Simulation summary

Compound & Symmetry & Theory & Mean atomic volume [Å³/atom] \\
\hline
BaCa$_{2}$WO$_{6}$ & R3 & r²SCAN+U & 14.2 \\
In2ThBr6 & C2/c & r²SCAN+rVV10 & 31.7 \\